First-principles data

r2SCAN gives Co3Ge [Pm-3m] a DOS spin polarization at E_F of -48 %.
r²SCAN+rVV10 predicts that a Zr(0001) (P6_3/mmc)/SrBi2Ta2O9(110) (Cmc2_1) junction (remark: this method failed a lab check: work of separation) has a separation work of 3.97 J m-2.
HSE06+SOC predicts that conduction electrons in SrCd2Sb2 [P-3m1] has a Seebeck coefficient S at T = 600 K and doping concentration 1e+18 cm⁻³ of -399 μV/K, a Seebeck coefficient S at T = 600 K and doping concentration 1e+19 cm⁻³ of -252 μV/K and a Seebeck coefficient S at T = 600 K and doping concentration 1e+20 cm⁻³ of -86 μV/K.
r²SCAN+SOC gives BaScNpO6 [P-31c] a r2SCAN+SOC band gap of 1.20 eV.